{"compound": "Zn4Ag8Sc", "space_group": "I4/mmm", "method": "DFT-r2SCAN", "perceptual lightness L*": 88, "a*": -2, "color parameter b*": 7, "metric chroma C*_ab": 7}
{"compound": "Sc2ZnB6", "space_group": "Pbam", "method": "DFT-r2SCAN", "unscreened intraband plasma energy [eV]": 3.63, "minimum unscreened plasma energy over polarizations [eV]": 2.31, "lowest plasmon energy ħω_pl [eV]": 19.80, "solar absorptance of an opaque sample [%]": 50, "T_vis of a 10 nm film [%]": 36, "width of the energy range where the principal components of Re ε differ in sign [eV]": 0.00}
{"compound": "RhNi2Mn", "space_group": "P4/mmm", "method": "DFT-r2SCAN", "closest Mn–Rh contact distance [Å]": 2.57, "nearest-neighbour Ni–Ni distance [Å]": 2.57}
{"compound": "LaRh2SnGe", "space_group": "P4/nmm", "method": "DFT-r2SCAN", "width of the energy range where the principal components of Re ε differ in sign [eV]": 0.00, "mean imaginary dielectric constant ε₂ due to interband transitions at wavelengths of 800 to 2500 nm": 34}
{"compound": "In2Se5 (001) surface", "space_group": "Cc", "system": "top layer Se, then Se and In, from the bulk band edges", "method": "r2SCAN+rVV10", "valence band maximum below the vacuum level [eV]": 5.54}
{"compound": "ordered Mg0.25Zn0.75Se", "space_group": "I-42m", "method": "Boltzmann equation in r2SCAN", "r2SCAN BTE coherent share of κ_lat at 300 K [%]": 1.03, "highest-to-lowest directional ratio of lattice thermal conductivity κ_l at 300 K obtained by solving the BTE with r2SCAN force constants": 1.00, "κ_lat along the lowest-conductivity axis (T = 300 K, BTE, r²SCAN) [W m⁻¹ K⁻¹]": 12.88, "mean relative spectral width of the phonon modes at 300 K from Boltzmann transport theory at the r²SCAN level [%]": 0.85, "directionally averaged lattice contribution to the thermal conductivity at 300 K (DFT, r2SCAN) [W m⁻¹ K⁻¹]": 12.9}
{"compound": "AlGa2IrGd3Ge2", "space_group": "Amm2", "method": "DFT-r2SCAN", "5d-projected electron count per Gd site in the occupied bands": 2.2, "centroid of the occupied Gd 5d PDOS (E_F = 0) [eV]": -2.87, "4f-projected electron count per Gd site in the occupied bands": 7.0, "centroid of the occupied Gd 4f PDOS (E_F = 0) [eV]": -5.37, "5d-projected electron count per Ir site in the occupied bands": 8.0, "centroid of the occupied Ir 5d PDOS (E_F = 0) [eV]": -3.12}
{"compound": "NiCa2N2 (110) surface", "space_group": "I4/mmm", "method": "DFT-r2SCAN", "valence band maximum below the vacuum level [eV]": 3.77}
{"compound": "VMnH4", "space_group": "R-3m", "method": "DFT-r2SCAN", "calculated band gap [eV]": 0.00}
{"compound": "AlIn6P3As4", "space_group": "Cm", "system": "S substitutional on As (site 4 of 4), 1 out of 12", "method": "DFT-PBEsol", "density of states within about 0.4 eV of the Fermi energy [states/eV per atom]": 0.408}
{"compound": "ZnNi3Ti2", "space_group": "P-3m1", "method": "DFT-r2SCAN", "heat of formation [eV/atom]": -0.39}
{"compound": "Ni2GdO4", "space_group": "C2/c", "method": "r2SCAN+U", "energy separation to the next valence band of the same spin [eV]": 0.46}
{"compound": "Pr2NCl3", "space_group": "Ibam", "system": "electrons", "method": "r2SCAN + spin-orbit coupling", "Seebeck coefficient at 600 K and a carrier concentration of 1e+18 cm⁻³ [μV/K]": -706, "Seebeck coefficient at 600 K and a carrier concentration of 1e+19 cm⁻³ [μV/K]": -508, "Seebeck coefficient at 600 K and a carrier concentration of 1e+20 cm⁻³ [μV/K]": -312, "Seebeck coefficient at 600 K and a carrier concentration of 1e+21 cm⁻³ [μV/K]": -130}
{"compound": "PbAg2GeS4", "space_group": "Ama2", "method": "DFT-r2SCAN", "n_a": 2.831, "refractive index for polarisation parallel to the b-axis": 2.751, "refractive index for light polarized along the c axis": 2.750}
{"compound": "SrPt(BO3)2", "space_group": "R-3", "system": "at 600 K", "method": "DFT-r2SCAN", "median phonon group velocity (heat-carrying modes, κ_max direction) [km/s]": 2.5, "median relaxation time of heat-carrying phonons along the highest-κ direction [ps]": 6.8}
{"compound": "ZnCo2Mn", "space_group": "P4/mmm", "method": "DFT-r2SCAN", "unscreened intraband plasma energy [eV]": 3.40, "minimum unscreened plasma energy over polarizations [eV]": 1.87, "lowest plasmon energy ħω_pl [eV]": 14.00, "solar absorptance of an opaque sample [%]": 43, "T_vis of a 10 nm film [%]": 20, "width of the energy range where the principal components of Re ε differ in sign [eV]": 0.00}
{"compound": "Ca2N2F", "space_group": "C2/c", "system": "holes", "method": "r2SCAN + spin-orbit coupling", "remark": "The undoped crystal's own electrons and holes change the coefficient by 10 μV/K or more up to 10²¹ per cm³ at 300 K, up to 10²¹ at 600 K and up to 10²¹ at 900 K, and the second set's often at heavier doping and lower temperature too. Those values, of which some even have their sign reversed, hang on the overlap, and on giving electrons and holes the same relaxation time. r2SCAN can close a real gap. HSE06 gives these bands no gap", "Seebeck coefficient at 900 K and a carrier concentration of 1e+18 cm⁻³ [μV/K]": -3, "Seebeck coefficient at 900 K and a carrier concentration of 1e+19 cm⁻³ [μV/K]": -3, "Seebeck coefficient at 900 K and a carrier concentration of 1e+20 cm⁻³ [μV/K]": -4, "Seebeck coefficient at 900 K and a carrier concentration of 1e+21 cm⁻³ [μV/K]": -11}
{"compound": "Al2Ni6Tb3", "space_group": "Im-3m", "method": "DFT-r2SCAN", "bare plasma frequency ω_pl [eV]": 2.18, "Fermi-surface rms average of v_F [×10⁵ m/s]": 2.19, "interconnect figure of merit ρλ [×10⁻¹⁶ Ω m²]": 25.8}
{"compound": "CsLiCeCl6", "space_group": "P-31c", "method": "r2SCAN+rVV10", "E above hull [meV atom⁻¹]": 47, "cohesive energy of the solid [eV/atom]": 3.90, "crystal density [g/cc]": 2.72}
{"compound": "In5RbS8", "space_group": "C2/m", "system": "N substitutional on S, Wyckoff position 4i (0.08, 0, 0.63)", "method": "DFT-HSE06", "transition level ε(2+/3+) measured from the VBM [eV]": 0.62, "transition level ε(2+/3+) measured down from the CBM [eV]": 1.71, "transition level ε(1+/2+) measured from the VBM [eV]": 0.74, "transition level ε(1+/2+) measured down from the CBM [eV]": 1.59, "transition level ε(1−/1+) measured from the VBM [eV]": 1.38, "transition level ε(1−/1+) measured down from the CBM [eV]": 0.95}
{"compound": "PdTh2", "space_group": "I4/mcm", "method": "DFT-r2SCAN", "main component V_zz of the EFG tensor at Th [×10²¹ V/m²]": -40.1, "quadrupole asymmetry parameter for thorium": 0.36, "absolute value of the nuclear quadrupole coupling constant of thorium [MHz]": 3017, "highest NQR transition frequency for Th [MHz]": 884, "main component V_zz of the EFG tensor at Pd [×10²¹ V/m²]": -5.37, "quadrupole asymmetry parameter for palladium": 0.00}
{"compound": "Cu4Zr3Si4", "space_group": "Immm", "method": "DFT-r2SCAN", "ε″ (interband, 3 eV)": 14, "ε″ (interband, 5 eV)": 12}
{"compound": "ordered CdSe0.75Te0.25", "space_group": "R3m", "method": "PET-MAD-S 1.6 (machine-learned potential)", "heat of formation [eV/atom]": -0.71}
{"compound": "TiFe2Ni9", "space_group": "P4/mmm", "method": "DFT-r2SCAN", "main component V_zz of the EFG tensor at Ti [×10²¹ V/m²]": 0.07, "quadrupole asymmetry parameter for titanium": 0.00, "absolute value of the nuclear quadrupole coupling constant of titanium [MHz]": 0.392, "highest NQR transition frequency for Ti [MHz]": 0.084, "main component V_zz of the EFG tensor at Fe [×10²¹ V/m²]": -0.05, "quadrupole asymmetry parameter for iron": 0.00}
{"compound": "MoCr2Ba3O9", "space_group": "P63/mmc", "method": "r2SCAN+U", "density of states effective mass for electrons [m0]": 5.1, "N_C (300 K) [cm⁻³]": 2.9e+20, "energy difference from the first conduction band to the next with the same spin [eV]": 0.00, "effective hole mass [m0]": 8.4, "hole DOS mass m_dh [m0]": 11, "N_V (300 K) [cm⁻³]": 8.6e+20}
{"compound": "BaCuSe2O6 (100) surface", "space_group": "C2/c", "system": "top layer O, then Se", "method": "DFT-r2SCAN", "magnetization integrated within the sphere around each topmost Cu atom [μ_B]": 0.66}
{"compound": "RhPt6Sb", "space_group": "P4/mmm", "method": "DFT-r2SCAN", "Fermi-level density of states [per eV per atom]": 1.01}
{"compound": "NiMgO2", "space_group": "I41/amd", "method": "r2SCAN+U", "main component V_zz of the EFG tensor at Mg [×10²¹ V/m²]": 0.069, "quadrupole asymmetry parameter for magnesium": 0.00, "absolute value of the nuclear quadrupole coupling constant of magnesium [MHz]": 0.333, "highest NQR transition frequency for Mg [MHz]": 0.100, "main component V_zz of the EFG tensor at Ni [×10²¹ V/m²]": -0.21, "quadrupole asymmetry parameter for nickel": 0.03}
{"compound": "Am2OI3", "space_group": "C2/m", "method": "r2SCAN+rVV10", "N_6d(E_F) of Am in states/(eV·Am atom)": 0.065, "N_5f(E_F) of Am in states/(eV·Am atom)": 1.78, "N_2p(E_F) of O in states/(eV·O atom)": 0.18, "N_5p(E_F) of I in states/(eV·I atom)": 0.12}
{"compound": "SnFeBa2O6", "space_group": "P4/mmm", "method": "r2SCAN+U", "unsigned on-site spin magnetic moment (Fe, w/ SOC) [μ_B]": 3.56, "total spin magnetic moment with spin-orbit coupling [μB per formula unit]": 4.00}
{"compound": "LiSbS", "space_group": "P21/m", "method": "vdW-DF3-opt2", "heat of formation [eV/atom]": -0.81}
{"compound": "Al3MgLa", "space_group": "I-4m2", "method": "DFT-r2SCAN", "width of the energy range where the principal components of Re ε differ in sign [eV]": 0.00, "mean imaginary dielectric constant ε₂ due to interband transitions at wavelengths of 800 to 2500 nm": 37}